First-principles data

| Formula | Symmetry | Method | Result |
|---|---|---|---|
| Mg2 Pb2 Se3 Te1 | R3m, rhombohedral | DFT (PBEsol) | unit cell volume (hexagonal axes) 811.1 Å³; number of atoms in the cell 24; volume per atom 33.80 Å³ |
| Ge1 O8 Si2 Sn1 | Pmmm, orthorhombic | DFT-LDA | unit cell volume (12 atoms) 108.6 Å³ |
| Ga5N2P2Sb | R3m | N12 | unit cell volume (hexagonal axes) 531.0 Å³; number of formula units Z 3 |
| Mg1 Se3 Te1 Zn3 | Cm, monoclinic | PET-OMAD-S (machine-learned potential) | unit cell volume 395.9 Å³; number of formula units Z 2 |
| Ge1 Sc2 Se5 | P1, triclinic | r2SCAN+rVV10 | unit cell volume 1983 Å³; number of atoms in the cell 80 |
| Ac1 O3 Ti1 | Pm3̄m, cubic | DFT (r2SCAN) | unit cell volume 63.80 Å³; number of formula units Z 1 |
| As1 La5 N4 | C2/m, monoclinic | PBE+D3 | unit cell volume (20 atoms) 416.0 Å³; volume per atom 20.80 Å³ |
| C2 Sn2 Ti3 V1 | P3m1, trigonal | DFT (r2SCAN) | unit cell volume 116.1 Å³; number of formula units Z 1 |
| O4 S1 Se1 Zn6 | P3̄m1, trigonal | DFT (PBEsol) | unit cell volume 144.0 Å³; number of atoms in the cell 12; volume per atom 12.00 Å³ |
| Al6 Cu2 Rh1 | C2/m, monoclinic | PET-OMat-S (machine-learned potential) | unit cell volume 298.0 Å³; number of formula units Z 2 |
| Au4 La1 | I4/mmm, tetragonal | vdW-DF-cx | unit cell volume (10 atoms) 212.9 Å³ |
| Cr3PtN | P-4m2 | r2SCAN+rVV10 | unit cell volume (5 atoms) 61.10 Å³; volume per atom 12.22 Å³ |